Calculated properties

With HSE06, we obtain for rhombohedral Hf3YKCN4 [R3m, #160] a theoretical direct band gap of 1.45 eV. Calculations on tetragonal ordered Ba0.5Sr0.5CaLa2O5 [I422, #97] with r2SCAN yield a direction-averaged hole mass mh (harmonic mean) of 3.399 m_0. With r2SCAN+rVV10, we obtain for HgF [I4/mmm] a me* (DOS) of 0.54 m_0, a 300 K effective density of conduction-band states NC of 1e+19 per cm³, a hole eff. mass of 2.9 m_0, a hole density-of-states effective mass of 6.6 m_0, an effective valence band density of states (300 K) of 4.2e+20 per cm³ and an energy separation ΔE to the next valence band of 1.86 eV. With HSE06, we obtain for tetragonal Bi2Ni4ZrHf2Sb2 [I-42m, #121] a theoretical E_gap of 0.60 eV. With r2SCAN, we obtain for tetragonal RuNb(001) surface [P4/mmm, #123] (terminated by half a plane of Ru over Nb) a vertical relaxation of surface ruthenium (negative towards the centre of the slab) of -0.32 angstrom. Calculations on CeBiTe [P4/nmm] with LDA yield a D(E) averaged from about 0.2 eV below to about 0.2 eV above EF of 3.819 states/eV per atom, a spin polarisation in the vicinity of the Fermi level of 86.19 % and a maximum local spin moment of 0.714 μ_B. Calculations on La4O4Se3(100) [Amm2]/LiI(100) [Fm-3m] with r2SCAN+rVV10 yield an interfacial work of separation of 0.56 J m⁻², a closest atomic contact across the interface of 1.86 angstrom and an interfacial dipole energy of -0.32 eV. Experiment gives BaB2ZrO6 (phase not stated) a static permittivity of 7 (ceramic, commercial LTCC product). Calculations on rhombohedral BaB2ZrO6 [R-3, #148] with r2SCAN yield an εs of 13.5. With HSE06, we obtain for Si(110)/MoSi2(001) heterointerface with N atoms occupying Si sites (1.59×10¹⁴ cm⁻²) (remark: another sort of site lies lower; the contact is strongly strained; the reference site may not be converged; a lone dopant may differ; an idealized interface; the same calculation in r2SCAN failed its lab check) a segregation energy relative to bulk silicon of -1.99 eV, an interface segregation energy with respect to a bulk-like site in MoSi2 of -4.48 eV and a site energy inside MoSi2 with respect to that inside Si of 2.49 eV. With r2SCAN+rVV10 with HSE06 band edges, we obtain for a Mo3Si(111) [Pm-3n]/Sc2O2S(0001) [P6_3/mmc] stack (remark: this method failed a lab check: a barrier's change between two metals on one substrate) an n-type Schottky barrier of 0.89 eV and a p-type Schottky barrier of 2.35 eV. With r2SCAN+rVV10 shifted to the HSE06 gap, we obtain for Rb2TeBr2Cl4 [I4/m] an ordinary refractive index at 589 nm of 2.11 and a nc(589 nm) of 2.35. With r2SCAN+rVV10 shifted to the HSE06 gap, we obtain for orthorhombic C5H9N2O8Tb [C222_1, #20] a refractive index in the long-wavelength limit of 1.59, a high-frequency dielectric constant of 2.52, a 589 nm refractive index of 1.60, a long-wavelength refractive-index anisotropy of 0.061, a birefringence Δn at 589 nm of 0.063 and a νd of 51. Calculations on orthorhombic ZnCoZr [Cmcm, #63] (uniaxial strain ∥ [001]: -1.6%) with PBEsol yield an average volume per atom of 14.8 Å³ per atom. With LDA, we obtain for trigonal PbBaTeO6 [P312, #149] (remark: doubtful) a direction-averaged hole mass mh (harmonic mean) of 5.053 m_0. With r2SCAN, we obtain for Al2SbP [I-42d] (at 0.5 GPa) an energy at which optical absorption first reaches 10 per micrometre of 2.663 eV, a reflectance at 589 nm of 30.51 %, a 589 nm refractive index of 3.457, a k (589 nm) of 0.185, a 193 nm refractive index of 1.292 and a k (193 nm) of 2.534. With r2SCAN, we obtain for monoclinic Ga2Au8Si [C2/m, #12] an ε1 at 633 nm of -20 and an Im(ε) at 633 nm of 24.